| crystal | space group | method | result |
|---|---|---|---|
| SrCe6O12 | R-3 | r2SCAN meta-GGA | crystallographic density Dx 6.34 g/cm^3; E_hull (compound itself excluded from the hull) 35 meV atom⁻¹; atomization energy per atom 6.78 eV atom⁻¹; DOS at the Fermi level 1.16 per eV per atom |
| YZr2Pd9 | P4/mmm | r2SCAN meta-GGA | crystallographic density Dx 10.41 g/cm^3; E_hull (compound itself excluded from the hull) -3 meV atom⁻¹; atomization energy per atom 5.24 eV atom⁻¹; DOS at the Fermi level 0.11 per eV per atom |
| CrOBr | Pmmn | r2SCAN+U+rVV10 | crystallographic density Dx 4.71 g/cm^3; E_hull (compound itself excluded from the hull) 59 meV atom⁻¹ |
| Al3SbO6 | P-31m | r2SCAN+rVV10 | crystallographic density Dx 4.43 g/cm^3; E_hull (compound itself excluded from the hull) 259 meV atom⁻¹; atomization energy per atom 5.75 eV atom⁻¹ |